Computed values

r²SCAN predicts that Ni3AsS (Pmc2_1) has a size of the S NMR quadrupolar coupling CQ of 3.09 MHz and a highest ν_NQR(S) of 1.55 MHz.
r²SCAN predicts that Nb5VW4 (P4/mmm) has an average Nb Bader charge of 0.55 e, an average V Bader charge of 0.17 e and an average W Bader charge of -0.73 e.
r²SCAN predicts that the Mg-Ag-Ga compound Mg2Ag3Ga3 (Pmmm) has an average Mg Bader charge of 1.59 e, an average Ag Bader charge of -0.63 e and an average Ga Bader charge of -0.43 e.
r2SCAN+rVV10 with HSE06 band edges predicts that P-4m2 InGaP2(001) [zincblende (100)] on top of P2_1/m HfSe3(001) has a valence-band offset (film minus the substrate) of 0.64 eV and a conduction-band offset (film minus the substrate) of 1.59 eV.
r²SCAN predicts that barium lead titanium oxide (BaPb3Ti4O12) (Pmm2) has a DOS effective mass md* of the conduction band of 2.8 mₑ, a conduction band effective density of states Nc at 300 K of 1.1e+20 cm⁻³, a spacing of the two lowest CBs of 0.37 eV, an effective mass of holes of 0.94 mₑ, an effective hole mass for density of states calculations of 1.1 mₑ and a Nv at 300 K of 3e+19 cm⁻³.
r2SCAN with spin–orbit coupling predicts that magnesium gallium tin arsenide (MgGa2SnAs4) (I-42m) (remark: The undoped crystal's own electrons and holes change the coefficient by 10 μV/K or more up to 10¹⁸ per cm³ at 900 K, and the second set's often at heavier doping and lower temperature too. Those values hang on the gap, and on giving electrons and holes the same relaxation time. r2SCAN usually makes a gap too narrow. HSE06 gives these bands a gap of 1.10 eV) has an undoped conductivity σ divided by scattering time τ at 600 K of 0.0022 ×10¹⁸ per Ω m s and an undoped conductivity σ divided by scattering time τ at 900 K of 0.047 ×10¹⁸ per Ω m s.
r²SCAN gives Ti2V4CN5 (P3m1) (on the lattice of Ti2W4CN5) a magnetic moment of 0.22 μB per atom.
LDA predicts that B2 RhIn has a DOS near EF (about ±0.2 eV) of 0.631 states/eV per atom and a ⟨vF⟩ of 3.738 10⁵ m/s.
r2SCAN+rVV10 gives calcium manganese sulfide (CaMn8S16) (P-3m1) (at 300 K) a median group speed of heat-carrying modes in the direction of best heat conduction of 2.5 km s⁻¹ and a median lifetime of phonons carrying heat along the best-conducting direction of 9.5 ps.
r2SCAN-L predicts that the Ta-Nb-Pt compound TaNbPt (Fmmm) has a DOS near EF (about ±0.2 eV) of 0.851 states/eV per atom.
r²SCAN gives magnesium vanadium boride (Mg2V4B9) (Cmcm) a shear modulus of elasticity of 203 GPa and a Young modulus of 471 GPa.
r²SCAN gives barium gadolinium zinc oxide (BaGd2ZnO5) (Pnma) an rms vibrational amplitude of barium along a single axis at T = 298 K of 0.092 Å, an rms vibrational amplitude of gadolinium along a single axis at T = 298 K of 0.064 Å, an rms vibrational amplitude of zinc along a single axis at T = 298 K of 0.075 Å and an rms vibrational amplitude of oxygen along a single axis at T = 298 K of 0.089 Å.
r²SCAN predicts that the Sc-Ti-Ni compound ScTiNi4 (F-43m) has a main component Vzz of the EFG tensor at Sc of 0.00 ×10²¹ V/m², a main component Vzz of the EFG tensor at Ti of 0.00 ×10²¹ V/m², a main component Vzz of the EFG tensor at Ni of -3.40 ×10²¹ V/m², an EFG asymmetry parameter η at the Ni site of 0.00, a size of the Ni NMR quadrupolar coupling CQ of 13.3 MHz and a highest ν_NQR(Ni) of 6.66 MHz.
DSH predicts that GaAsSSe3 (P1) (on the lattice of GaPSSe3) has a calculated minimum vertical band gap of 2.579 eV.
r²SCAN predicts that the Sc-Pt-Ga compound ScPtGa2 (Cmcm) has a minimum platinum–gallium bond distance d_min of 2.55 Å and a minimum scandium–platinum bond distance d_min of 2.80 Å.
HSE predicts that C7H15BF3N3O3S (P-1) has a calculated electronic band gap of 6.15 eV.